Calculated properties

1. BaCaSe3Zn (space group Cmcm): HSE06 hybrid DFT calculated electronic band gap 2.69 eV
2. Co2NiRuSi2 (space group P3m1): DFT-LDA formation enthalpy -0.47 eV/atom
3. SrCaSn(001) (Pnma) on a GeO2(101) (P4_2/mnm) substrate: r²SCAN+rVV10 shortest film–substrate distance 2.17 Å
4. LaRuY3 (space group P-1): r2SCAN meta-GGA E above hull 60 meV/atom, cohesive energy per atom 4.69 eV/atom, density ρ 5.44 g/cm^3